With r2SCANh, we obtain for pyrite-type ZnSe2 (Pa-3) a unit-cell volume (Z = 4) of 250.0 Å³.
Calculations on CdBeSi2P4 (No. 82) with DFT-PBEsol yield a unit-cell volume of 297.8 Å³, a number of atoms in the cell of 16 and a volume per atom of 18.62 Å³.
With r2SCAN+rVV10, we obtain for In2PAs (No. 31) a unit-cell volume of 214.3 Å³ and a number of formula units Z of 2.
Calculations on Ca3AsCl3 (No. 221) with r2SCAN+rVV10 yield a unit-cell volume of 186.8 Å³, a number of formula units Z of 1 and a volume per atom of 26.68 Å³.
Calculations on ThPO (No. 12) with r2SCAN+rVV10 yield a unit-cell volume (12 atoms) of 233.8 Å³ and a volume per atom of 19.48 Å³.
Calculations on Hf2S2SeTe (No. 156) with r2SCAN+D3(BJ) yield a unit-cell volume of 148.8 Å³, a number of formula units Z of 1 and a volume per atom of 24.80 Å³.
With DFT-r2SCAN, we obtain for trirutile WNbLiO6 a unit-cell volume (Z = 2) of 203.4 Å³.
Calculations on monoclinic ZrO2 (No. 14) with DFT-PBEsol yield a unit-cell volume (Z = 4) of 139.8 Å³ and a volume per atom of 11.65 Å³.
Calculations on LuAuSn (P63mc) with MACE-MPA-0 (machine-learned potential) yield a unit-cell volume of 138.0 Å³ and a number of formula units Z of 2.
Calculations on HgCd2SSe2 (No. 119) with DFT-r2SCAN yield a unit-cell volume (Z = 2) of 335.6 Å³ and a volume per atom of 27.96 Å³.
With DFT-PBE, we obtain for cubic CdRbF3 a unit-cell volume of 91.15 Å³ and a number of atoms in the cell of 5.
With BEEF-vdW, we obtain for In4GaPAs4 (R3m) a unit-cell volume (hexagonal axes) of 849.3 Å³, a number of atoms in the cell of 30 and a volume per atom of 28.31 Å³.
Calculations on La3Au3Sb4 (lanthanum gold antimonide) (No. 220) with PET-OMat-S (machine-learned potential) yield a unit-cell volume of 1072 Å³, a number of atoms in the cell of 40 and a volume per atom of 26.81 Å³.
With DFT-PBEsol, we obtain for cubic LaTiO3 (Pm-3m) a unit-cell volume of 59.64 Å³ and a number of formula units Z of 1.
With DFT-r2SCAN, we obtain for SrRbPO4 (No. 11) a unit-cell volume (14 atoms) of 241.1 Å³.
With optPBE-vdW, we obtain for Nb2CoSb (niobium cobalt antimonide) (No. 11) a unit-cell volume (8 atoms) of 143.2 Å³.
With EAM (force field), we obtain for full-Heusler AlFeCo2 a unit-cell volume of 194.5 Å³, a number of formula units Z of 4 and a volume per atom of 12.15 Å³.
With DFT-PBE, we obtain for La2YAlO6 (lanthanum yttrium aluminum oxide) (No. 6) a unit-cell volume (Z = 1) of 172.3 Å³ and a volume per atom of 17.23 Å³.
With PET-OMat-S (machine-learned potential), we obtain for K2InTlI6 (potassium indium thallium iodide) (No. 146) a unit-cell volume (hexagonal axes) of 1421 Å³, a number of formula units Z of 3 and a volume per atom of 47.37 Å³.
With DFT (LDA), we obtain for Cd2PCl2 (No. 12) a unit-cell volume (Z = 4) of 456.0 Å³.
With PET-MAD-S 1.6 (machine-learned potential), we obtain for YSc2AlN4 (R3m) a unit-cell volume (hexagonal axes) of 271.8 Å³ and a number of formula units Z of 3.
Calculations on PtZr3S6Se2 (No. 156) with r2SCAN+rVV10 yield a unit-cell volume (Z = 1) of 274.9 Å³.
With DFT-r2SCAN, we obtain for MoNi2Al intermetallic (No. 123) a unit-cell volume (4 atoms) of 49.07 Å³.
Calculations on UFeGa intermetallic (No. 189) with DFT (LDA) (remark: doubtful) yield a unit-cell volume of 136.4 Å³ and a number of formula units Z of 3.
With revPBE, we obtain for EuK2SiSe5 (No. 14) a unit-cell volume of 1129 Å³ and a number of formula units Z of 4.
Calculations on ScAlO3 (scandium aluminum oxide) (No. 194) with DFT-r2SCAN yield a unit-cell volume (10 atoms) of 103.5 Å³.
With r2SCAN+U, we obtain for V7Sb3O24 (No. 1) a unit-cell volume (Z = 1) of 533.8 Å³.
Calculations on ZnHgSe2 (Cmmm) with PET-MAD-S 1.6 (machine-learned potential) yield a unit-cell volume of 439.2 Å³ and a number of formula units Z of 4.
Calculations on Ti6Zn2C (titanium zinc carbide) (No. 225) with MACE-MPA-0 (machine-learned potential) yield a unit-cell volume of 541.3 Å³ and a number of formula units Z of 4.
With DFT-r2SCAN, we obtain for Sr2NiSi3 (strontium nickel silicide) (No. 189) a unit-cell volume (Z = 3) of 396.2 Å³.
With SevenNet-0 (machine-learned potential), we obtain for HfWO5 (Pm) a unit-cell volume of 100.3 Å³ and a number of formula units Z of 1.
With HSE12s, we obtain for ScNi4Al intermetallic (No. 65) a unit-cell volume (Z = 2) of 155.1 Å³ and a volume per atom of 12.93 Å³.